DFT results

compound	symmetry	theory	per-atom electron population of the occupied Ti(3d) states	Ti 3d-band center vs. E_F (occupied states) [eV]	per-atom electron population of the occupied Pd(4d) states	Pd 4d-band center vs. E_F (occupied states) [eV]	per-atom electron population of the occupied Cu(3d) states	Cu 3d-band center vs. E_F (occupied states) [eV]
TiPd6Cu5	Cmmm	r2SCAN	2.7	-2.98	9.4	-3.15	9.8	-2.37